DFT results

Calculations on RbBeCmF₆ (P2₁/m, no. 11) with r2SCAN shifted to the HSE06 gap yield a refractive index for 589 nm light polarised at an angle of 43° to the a-axis of 1.48, a RI at 589 nm (20° from the c axis) of 1.48 and a refractive index at 589 nm for light polarized along b of 1.49.